Task: estimate the r2SCAN with spin–orbit coupling result for TiFe2B2 (I4/mmm).
Answer: spin-only magnetisation 0.93 T

Q: What does r2SCAN with spin–orbit coupling give for RbSrVBr6 (P-31c)?
A: The spin-only magnetisation is 0.07 T.

Q: What does r2SCAN with spin–orbit coupling give for Ti7Ga2 (P-3m1)?
A: The spin-only magnetisation is 0.12 T.

Q: What does r2SCAN with spin–orbit coupling give for Ni7Ga (Fm-3m)?
A: The spin-only magnetisation is 0.56 T.

Task: estimate the r2SCAN with spin–orbit coupling result for NiPd8Ga2 (C2/m).
Answer: spin-only magnetisation 0.09 T

Q: What does r2SCAN with spin–orbit coupling give for VFeIrPt (Pmmm)?
A: The spin-only magnetisation is 0.36 T.

Q: What does r2SCAN with spin–orbit coupling give for HfV2Se6 (C2/m)?
A: The spin-only magnetisation is 0.13 T.

Task: estimate the r2SCAN with spin–orbit coupling result for Ca3Ni7Ag2 (R-3m).
Answer: spin-only magnetisation 0.11 T